Simulation summary

1. Pb(111) on BaO(001) (rock salt structure): r²SCAN+rVV10 interfacial separation 3.20 Å
2. Ir(001)–SnO2(100) interface: r²SCAN+rVV10 interfacial separation 1.58 Å